## CaMgBr$_{4}$ (space group C2/m, #12)
r2SCAN+rVV10 results
energy above hull (E$_{hull}$): 19 meV atom⁻¹
cohesive energy: 3.65 eV per atom
crystal density: 3.62 g cm⁻³

## Li$_{3}$MnV(P$_{2}$O$_{7}$)$_{2}$ (space group P1, #1)
r2SCAN+U results
energy above hull (E$_{hull}$): 13 meV atom⁻¹
crystal density: 2.90 g cm⁻³

## RbKNa$_{2}$Se$_{2}$ (space group P4mm, #99)
r2SCAN+rVV10 results
energy above hull (E$_{hull}$): 9 meV atom⁻¹
cohesive energy: 2.87 eV per atom
crystal density: 3.09 g cm⁻³

## C$_{6}$H$_{10}$N$_{2}$O$_{4}$ (space group Ibam, #72)
r2SCAN+rVV10 results
energy above hull (E$_{hull}$): 146 meV atom⁻¹
cohesive energy: 4.63 eV per atom
crystal density: 1.70 g cm⁻³

## C$_{8}$H$_{16}$Br$_{4}$S$_{2}$Te (space group P2$_{1}$/c, #14)
r2SCAN+rVV10 results
energy above hull (E$_{hull}$): 21 meV atom⁻¹
cohesive energy: 3.88 eV per atom
crystal density: 2.69 g cm⁻³
ΔH$_{f}$ (incl. SOC): -0.208 eV per atom

## NaTl2InCl6 (space group P21/c)
r2SCAN+rVV10 results
energy above hull (E$_{hull}$): 0.0 meV atom⁻¹
cohesive energy: 3.17 eV per atom
crystal density: 4.71 g cm⁻³
ΔH$_{f}$ (incl. SOC): -1.494 eV per atom

## Ca$_{5}$CuO$_{6}$ (space group C2/m, #12)
r2SCAN+U results
energy above hull (E$_{hull}$): 79 meV atom⁻¹
crystal density: 3.81 g cm⁻³

## C$_{4}$H$_{12}$F$_{2}$Ga$_{2}$N$_{2}$O$_{8}$P$_{2}$ (space group P$\bar{1}$, #2)
r2SCAN+rVV10 results
energy above hull (E$_{hull}$): 65 meV atom⁻¹
cohesive energy: 4.55 eV per atom
crystal density: 2.80 g cm⁻³

## SrLuCuSeS$_{2}$ (space group Cmcm, #63)
r2SCAN results
energy above hull (E$_{hull}$): 19 meV atom⁻¹
cohesive energy: 4.92 eV per atom
crystal density: 5.81 g cm⁻³

## Li$_{4}$Cu$_{3}$Cr$_{3}$Te$_{2}$O$_{16}$ (space group P1, #1)
r2SCAN+U results
energy above hull (E$_{hull}$): 29 meV atom⁻¹
crystal density: 5.12 g cm⁻³
ΔH$_{f}$ (incl. SOC): -1.690 eV per atom

## Ca$_{2}$LaBiO$_{6}$ (space group R$\bar{3}$, #148)
r2SCAN results
energy above hull (E$_{hull}$): 71 meV atom⁻¹
cohesive energy: 5.32 eV per atom
crystal density: 5.65 g cm⁻³
ΔH$_{f}$ (incl. SOC): -2.530 eV per atom

## K$_{6}$NbTlAs$_{4}$ (space group Pnma, #62)
r2SCAN+rVV10 results
energy above hull (E$_{hull}$): 0.0 meV atom⁻¹
cohesive energy: 2.87 eV per atom
crystal density: 3.74 g cm⁻³
ΔH$_{f}$ (incl. SOC): -0.628 eV per atom

## NaRaPS$_{4}$ (space group P2$_{1}$/m, #11)
r2SCAN+rVV10 results
energy above hull (E$_{hull}$): 45 meV atom⁻¹
cohesive energy: 3.94 eV per atom
crystal density: 3.49 g cm⁻³
ΔH$_{f}$ (incl. SOC): -1.274 eV per atom

## HgCd$_{2}$Te$_{2}$Se (space group Cmc2$_{1}$, #36)
r2SCAN+rVV10 results
energy above hull (E$_{hull}$): 35 meV atom⁻¹
cohesive energy: 2.29 eV per atom
crystal density: 6.46 g cm⁻³
ΔH$_{f}$ (incl. SOC): -0.433 eV per atom

## Rb$_{3}$Mg$_{2}$H$_{7}$ (space group I4/mmm, #139)
r2SCAN results
energy above hull (E$_{hull}$): 4 meV atom⁻¹
cohesive energy: 2.16 eV per atom
crystal density: 2.73 g cm⁻³

## C$_{13}$H$_{5}$ClO$_{9}$Ru$_{3}$ (space group P$\bar{1}$, #2)
r2SCAN+rVV10 results
energy above hull (E$_{hull}$): 247 meV atom⁻¹
cohesive energy: 5.61 eV per atom
crystal density: 2.54 g cm⁻³

## FeV16O41 (space group Pmm2)
r2SCAN+U+rVV10 results
energy above hull (E$_{hull}$): 65 meV atom⁻¹
crystal density: 3.61 g cm⁻³

## C13H14O3S (space group P-1)
r2SCAN+rVV10 results
energy above hull (E$_{hull}$): 151 meV atom⁻¹
cohesive energy: 4.90 eV per atom
crystal density: 1.44 g cm⁻³

## RbYZnSe$_{3}$ (space group Cmcm, #63)
r2SCAN+rVV10 results
energy above hull (E$_{hull}$): 0.0 meV atom⁻¹
cohesive energy: 4.14 eV per atom
crystal density: 4.71 g cm⁻³

## Rb(O$_{2}$)$_{3}$ (space group C2/c, #15)
r2SCAN results
energy above hull (E$_{hull}$): 0.0 meV atom⁻¹
cohesive energy: 2.98 eV per atom
crystal density: 2.82 g cm⁻³

## RbAgHfF$_{6}$ (space group P$\bar{3}$1c, #163)
r2SCAN results
energy above hull (E$_{hull}$): 46 meV atom⁻¹
cohesive energy: 4.91 eV per atom
crystal density: 4.49 g cm⁻³
ΔH$_{f}$ (incl. SOC): -3.210 eV per atom

## (NH4)2NaCrF6 (space group Fm-3m)
r2SCAN+U results
energy above hull (E$_{hull}$): 0.0 meV atom⁻¹
crystal density: 2.46 g cm⁻³

## CsCdHfF$_{7}$ (space group Cmcm, #63)
r2SCAN results
energy above hull (E$_{hull}$): 0.0 meV atom⁻¹
cohesive energy: 4.89 eV per atom
crystal density: 5.58 g cm⁻³
ΔH$_{f}$ (incl. SOC): -3.457 eV per atom

## EuAlTeO$_{6}$ (space group P312, #149)
r2SCAN results
energy above hull (E$_{hull}$): 0.0 meV atom⁻¹
cohesive energy: 5.18 eV per atom
crystal density: 6.06 g cm⁻³
ΔH$_{f}$ (incl. SOC): -2.388 eV per atom

## K$_{2}$Ni$_{3}$F$_{8}$ (space group C2/m, #12)
r2SCAN+U results
energy above hull (E$_{hull}$): 59 meV atom⁻¹
crystal density: 3.50 g cm⁻³

## Cs3AlTi2O7 (space group C2/c)
r2SCAN results
energy above hull (E$_{hull}$): 0.0 meV atom⁻¹
cohesive energy: 5.55 eV per atom
crystal density: 3.93 g cm⁻³

## Dy$_{2}$V$_{2}$O$_{7}$ (space group Fd$\bar{3}$m, #227)
r2SCAN+U results
remark: 4f levels left out
energy above hull (E$_{hull}$): 46 meV atom⁻¹
crystal density: 7.17 g cm⁻³
total mag. moment w/o 4f contribution: 2 μB per formula unit

## In7AlP8 (space group F-43m)
r2SCAN+rVV10 results
energy above hull (E$_{hull}$): 9 meV atom⁻¹
cohesive energy: 3.56 eV per atom
crystal density: 4.52 g cm⁻³

## Mn$_{2}$NbV$_{3}$O$_{12}$ (space group P1, #1)
r2SCAN+U results
energy above hull (E$_{hull}$): 18 meV atom⁻¹
crystal density: 4.34 g cm⁻³

## Sr$_{4}$Bi$_{2}$O (space group I4mm, #107)
r2SCAN+rVV10 results
energy above hull (E$_{hull}$): 0.0 meV atom⁻¹
cohesive energy: 3.98 eV per atom
crystal density: 5.96 g cm⁻³
ΔH$_{f}$ (incl. SOC): -1.719 eV per atom

## RbTlSiSeS$_{2}$ (space group C2/m, #12)
r2SCAN+rVV10 results
energy above hull (E$_{hull}$): 2 meV atom⁻¹
cohesive energy: 3.78 eV per atom
crystal density: 4.45 g cm⁻³
ΔH$_{f}$ (incl. SOC): -0.946 eV per atom

## Rb$_{4}$TlCl$_{5}$ (space group I4/m, #87)
r2SCAN+rVV10 results
energy above hull (E$_{hull}$): 11 meV atom⁻¹
cohesive energy: 3.28 eV per atom
crystal density: 3.49 g cm⁻³
ΔH$_{f}$ (incl. SOC): -2.040 eV per atom